We ran DFT (r2SCAN) on Sc4MgAgZn2 in R-3m and found that its energy above the convex hull is 18 meV per atom, its cohesive energy is 3.22 eV atom⁻¹, its N(EF) is 0.71 per eV per atom, its Sommerfeld parameter γ from the bare DOS at EF is 13.44 mJ/(mol K²) and its calculated density is 4.63 g/cm3. We ran r2SCAN+rVV10 on La6P2SBr3 in C2/m and found that its energy above the convex hull is 4 meV per atom, its cohesive energy is 5.24 eV atom⁻¹, its N(EF) is 0.47 per eV per atom, its Sommerfeld parameter γ from the bare DOS at EF is 13.2 mJ/(mol K²) and its calculated density is 5.77 g/cm3.